## NiTe (Cmcm, no. 63), using the PtTe cell parameters
PBEsol+DMFT results
linear specific heat coefficient γ: 5.932 mJ/(mol K²)